trigonal silver platinum selenide AgPt₂Se₃ (No. 164)
functional: r2SCAN
unit-cell volume (Z = 2): 250.3 Å³
volume per atom: 20.86 Å³

monoclinic Fe₂O₄H (No. 12)
functional: r2SCAN+rVV10
unit-cell volume: 243.9 Å³
number of formula units Z: 4
volume per atom: 8.710 Å³

Li2CuAlAs2 (R3m)
functional: PET-OMat-S (machine-learned potential)
unit-cell volume (hexagonal axes, 18 atoms): 309.9 Å³
volume per atom: 17.22 Å³

orthorhombic intermetallic CoMoIrRh (No. 47)
functional: PET-OMat-S (machine-learned potential)
unit-cell volume: 54.41 Å³
number of atoms in the cell: 4